Compound & Symmetry & Case & Method & Mixing energy [meV/atom] & Interaction parameter [eV per shared site] & Density [g/cm³] & Volume above Vegard's law [%] \\
\hline
Zr0.256Ti0.744S2 & P-3m1, #164 & chemically disordered alloy & r²SCAN+rVV10 & 15.2 & 0.240 & 3.37 & 0.3 \\